rhombohedral BaBi$_3$Fe$_3$TiO$_{12}$ in R3, #146 by r2SCAN+U and HSE06 => 11 component of the elastic stiffness tensor in Voigt notation 237 GPa, 12 component of the elastic stiffness tensor in Voigt notation 100 GPa, 13 component of the elastic stiffness tensor in Voigt notation 40.2 GPa, 33 component of the elastic stiffness tensor in Voigt notation 162 GPa, 44 component of the elastic stiffness tensor in Voigt notation 36.3 GPa, 14 component of the elastic stiffness tensor in Voigt notation -24.3 GPa
rhombohedral Tl$_2$BaMo$_2$O$_8$ in R-3m, #166 by DFT (r2SCAN) => d$_{NN}$(Mo–O) 1.76 Å, d$_{NN}$(Ba–O) 2.76 Å, d$_{NN}$(Tl–O) 2.81 Å
MgGaRhO4 in Imma, at 600 K by DFT (r2SCAN) => lattice contribution to the thermal conductivity along a within one grain of size 100 nm 12 W/mK, lattice thermal conductivity along the b axis within a single 100 nm grain 14 W/mK, lattice contribution to the thermal conductivity along c within one grain of size 100 nm 9.2 W/mK
monoclinic Ag$_3$ZrF$_7$ in Cm, #8 by DFT (r2SCAN) => energy above the convex hull 15 meV/atom, cohesive energy (E$_{coh}$) 4.34 eV/atom, volumetric mass density 5.69 g cm⁻³
rhombohedral SrCa$_2$SnTe$_4$ in R-3m, #166 by hybrid DFT (HSE06) => calculated direct band gap 1.24 eV, calculated band gap including spin-orbit coupling 1.04 eV
Ti/GaP(001) Schottky junction by DFT (r2SCAN) => interface energy -1.70 J/m^2
Ta in P-421m by DFT (r2SCAN) => F$_{vib}$(50 K) 23 meV/atom, F$_{vib}$(100 K) 18 meV/atom, F$_{vib}$(200 K) -5 meV/atom, F$_{vib}$(298 K) -41 meV/atom, F$_{vib}$(600 K) -192 meV/atom, F$_{vib}$(1000 K) -453 meV/atom
MnAl2TiO6 in R3, -1% biaxial strain in the (0001) plane by r2SCAN+rVV10 (remark: not the ground state) => largest on-site spin moment 4.181 Bohr magnetons, energy difference ΔE with respect to the unstrained lattice 3.015 meV/atom, average in-plane stress (tensile positive) -5.177 GPa
Hg3Ga2Sn6I14Br2Cl8 in P-1, (001) surface by HSE06, as a correction to r2SCAN => surface ionisation energy calculated with HSE06 7.77 eV, surface EA (HSE06) 4.82 eV
trigonal Sn$_2$Pt$_3$S$_4$Se$_6$ in P3m1, #156 by HSE06+D3(BJ) => mean density of states in a window of roughly ±0.4 eV centred on E$_F$ 0.081 states/eV per atom
cubic trimanganese silicide in Pm-3n, #223, cell parameters taken from Mo$_3$Si by DFT-PBEsol => lowest ω$_{opt}$(Γ) (< 0 if imaginary) -105.9 cm⁻¹
rhombohedral P$_8$S$_9$ in R-3m, #166 by HSE06+D3(BJ) => calculated direct band gap 0.687 eV